At the r2SCAN level, monoclinic TaZn₂Al₅ (space group C2/m, #12) shows an energy above hull of 97 meV/atom, a cohesive energy of 3.70 eV/atom, a states at Fermi level of 0.36 per eV per atom, an unenhanced Sommerfeld coefficient of 6.88 mJ/(mol K²), a density of 5.87 g/cm³ and a formation energy with spin-orbit coupling of -0.085 eV/atom.